[Stillinger-Weber (force field)] Cd₂HgSe₃ [Cmc2₁]: unit cell volume (24 atoms) = 668.1 Å³
[PBE+U] Mn3Pb2O9 [Cc]: unit cell volume = 769.4 Å³, number of formula units Z = 4, volume per atom = 13.74 Å³
[r2SCAN] NaCl-type BaO: unit cell volume = 170.5 Å³, number of formula units Z = 4
[r²SCAN+rVV10] SrNiF6 [R-3m]: unit cell volume (hexagonal axes, 24 atoms) = 283.9 Å³
[HSE06] Al₂FePt [P4/mmm]: unit cell volume (4 atoms) = 50.55 Å³
[r²SCAN+rVV10] F₆GeTl₂ [Fm3̄m]: unit cell volume (36 atoms) = 594.0 Å³
[AM05] L12 AlZr₃: unit cell volume = 81.16 Å³, number of atoms in the cell = 4
[r²SCAN+D3(BJ)-ATM] CdSnAsSb [Cc]: unit cell volume (16 atoms) = 498.0 Å³, volume per atom = 31.13 Å³
[PBE] NiAs-type BiRh: unit cell volume (Z = 2) = 86.29 Å³
[vdW-DF3-opt2] BaSr2Mg [Fm-3m]: unit cell volume = 680.2 Å³, number of formula units Z = 4, volume per atom = 42.52 Å³
[HSE06] Mo₃Nb₄Ni₂ [P3̄m1]: unit cell volume (9 atoms) = 139.9 Å³
[r2SCAN] LiV4TlC42S8 [P3]: unit cell volume = 712.3 Å³, number of atoms in the cell = 56
[SCAN+rVV10] CuMg₂Pt [Fm3̄m]: unit cell volume (16 atoms) = 236.3 Å³
[r2SCAN] CaBi2O5 [Pbca]: unit cell volume (Z = 8) = 983.0 Å³
[vdW-DF3-opt2] Cd₂Pb₂S₃Te [R3m]: unit cell volume (hexagonal axes) = 757.0 Å³, number of formula units Z = 3, volume per atom = 31.54 Å³
[r2SCAN] Cs₂S₄Zn₃ [Ibam]: unit cell volume = 926.6 Å³, number of atoms in the cell = 36, volume per atom = 25.74 Å³
[r2SCAN] body-centered cubic Ta: unit cell volume (2 atoms) = 36.20 Å³
[PBEsol] In₂LaS₄ [Cmmm]: unit cell volume (Z = 2) = 332.4 Å³
[PET-OMat-S (machine-learned potential)] HgS₈Sn₂Tl₄Zn [P2]: unit cell volume = 463.8 Å³, number of formula units Z = 1
[r²SCAN+U] Fe₃H₄Li₁₂O₃₂P₈Sn [P1̄]: unit cell volume (60 atoms) = 591.6 Å³, volume per atom = 9.860 Å³
[r2SCAN] NiAlO3 [P-1]: unit cell volume (10 atoms) = 88.20 Å³
[MACE-MPA-0 (machine-learned potential)] HfMoN₂ [P3̄m1]: unit cell volume = 45.07 Å³, number of atoms in the cell = 4
[rVV10] NbPtSTe3 [P3m1]: unit cell volume (Z = 1) = 158.0 Å³
[PBEsol] Ba₂La₂O₂S₃ [C2/m]: unit cell volume = 452.2 Å³, number of formula units Z = 2
[HSE06] AlIn₂N₄Y [Cmmm]: unit cell volume (Z = 2) = 190.2 Å³, volume per atom = 11.89 Å³
[MACE-MPA-0 (machine-learned potential)] C₂TaZr [R3̄m]: unit cell volume (hexagonal axes) = 144.2 Å³, number of formula units Z = 3
[r2SCAN] Ca4SeTe3 [P-4m2]: unit cell volume (8 atoms) = 302.2 Å³
[r²SCAN+rVV10] Ag₄CdCl₈ [R3̄]: unit cell volume (hexagonal axes) = 916.9 Å³, number of formula units Z = 3
[r2SCAN] HfTeF2 [Pmmn]: unit cell volume = 122.1 Å³, number of atoms in the cell = 8
[PBEsol] Mg₂O₈STe [P4̄m2]: unit cell volume (Z = 1) = 275.8 Å³
[HISS+SOC] MgAg4Sn [F-43m]: unit cell volume = 475.7 Å³, number of atoms in the cell = 24
[PBE] S₄SnZr [Pc]: unit cell volume = 259.2 Å³, number of formula units Z = 2